HfCu$_2$O$_3$ (Pmmn, #59) was studied in r2SCAN+U+rVV10, where its magnetic moment equals 0.00 μB/atom.
Ce3(BO3)S3 (P-1) was studied in DFT-r2SCAN, where its magnetic moment equals 0.30 μB/atom.